Sr5SeS3Te [Cm, #8]
functional: BEEF-vdW
unit cell volume: 622.2 Å³
number of formula units Z: 2

Mn2ScSi2 [I4/mmm, #139]
functional: PBEsol
remark: doubtful: it relaxed to a cell whose proportions differ from the given one's by over 8%
volume of the unit cell (Z = 2): 141.1 Å³
volume per atom: 14.11 Å³

CsCdI2Br [P4/mmm]
functional: r2SCAN
unit cell volume (5 atoms): 199.2 Å³
volume per atom: 39.84 Å³

NbAlSrO5 [C2/c, #15]
functional: HSE06
unit cell volume: 424.3 Å³
number of formula units Z: 4

arsenopyrite-type RuSbTe
functional: r2SCAN+rVV10
conventional cell volume (Z = 4): 264.6 Å³

ScTaO4 [P-4m2]
functional: PBE
volume of the conventional unit cell: 64.93 Å³
number of formula units Z: 1

KLaHfScO6 [F-43m]
functional: MACE-MPA-0 (machine-learned potential)
volume of the unit cell: 564.5 Å³
number of formula units Z: 4

FeMgSi2N4 [P21, #4]
functional: r2SCAN
volume of the conventional unit cell: 167.8 Å³
number of atoms in the cell: 16
volume per atom: 10.49 Å³

Tm3AuN [Cmcm]
functional: r2SCAN
volume of the conventional unit cell (Z = 4): 401.4 Å³

Zn2BiKTe4 [P-3m1, #164]
functional: HSE06
cell volume V: 265.5 Å³
number of atoms in the cell: 8
volume per atom: 33.19 Å³

ikunolite (Bi4S3) [R-3m, #166]
functional: LAK
remark: doubtful: it relaxed to a cell whose proportions differ from the given one's by over 8%
volume of the unit cell (hexagonal axes): 670.6 Å³
number of atoms in the cell: 21

olivine-type lithium magnesium phosphate
functional: LDA
conventional cell volume (Z = 4): 268.2 Å³

PbSiO3 [P2/c]
functional: HSE06
unit cell volume (60 atoms): 917.4 Å³

antifluorite potassium oxide [Fm-3m, #225]
functional: r2SCAN
conventional cell volume (12 atoms): 258.7 Å³

Pb5SSe4 [C2/m, #12]
functional: r2SCAN
cell volume V: 577.8 Å³
number of formula units Z: 2
volume per atom: 28.89 Å³

Mn3STe2 [P3m1, #156]
functional: PBEsol
unit cell volume: 321.8 Å³
number of atoms in the cell: 12

GaFeMn4 [C2/m, #12]
functional: r2SCAN
unit cell volume: 160.2 Å³
number of formula units Z: 2
volume per atom: 13.35 Å³

SnPb2CGe2 [P3m1]
functional: PET-OMat-S (machine-learned potential)
unit cell volume: 158.5 Å³
number of formula units Z: 1

ordered Ta0.25Nb0.75C [I4/mmm, #139]
functional: PET-OMat-S (machine-learned potential)
cell volume V: 182.1 Å³
number of atoms in the cell: 16

LiYNi2P2 [P-3m1]
functional: PBE
unit cell volume: 84.12 Å³
number of formula units Z: 1

PbAg2BeSe4 [I-4, #82]
functional: HSE06
cell volume V (Z = 2): 404.6 Å³
volume per atom: 25.29 Å³

B2NP [P-6m2, #187]
functional: GFN1-xTB (tight binding)
remark: doubtful: it relaxed to a cell whose proportions differ from the given one's by over 8%
volume of the unit cell: 51.84 Å³
number of atoms in the cell: 4

C54-titanium disilicide
functional: MACE-MPA-0 (machine-learned potential)
conventional cell volume: 335.9 Å³
number of formula units Z: 8

Sn4Rh2Ca [Pnma, #62]
functional: r2SCAN
cell volume V (Z = 4): 590.8 Å³

SnGa4Sb2Te [I-4, #82]
functional: HSE06
volume of the unit cell (Z = 2): 472.3 Å³

H3BOF4 [P-1, #2]
functional: rVV10
remark: doubtful: two programs disagree under rVV10
unit cell volume (Z = 2): 163.8 Å³

CuCo2Zr2 [Immm, #71]
functional: PET-OMat-S (machine-learned potential)
unit cell volume (Z = 2): 154.4 Å³

CaScAl2 [P4/mmm]
functional: r2SCAN
unit cell volume (4 atoms): 88.28 Å³

TlRhNbLi [F-43m, #216]
functional: PBEsol
unit cell volume: 252.8 Å³
number of formula units Z: 4

V2Nb2CN3 [Cmmm, #65]
functional: r2SCAN
unit cell volume: 159.1 Å³
number of formula units Z: 2

Nb5CeO14 [P21/m, #11]
functional: r2SCAN
volume of the unit cell (40 atoms): 541.2 Å³

W2Tl6TeO18 [P321, #150]
functional: r2SCAN+rVV10
cell volume: 356.9 Å³
number of formula units Z: 1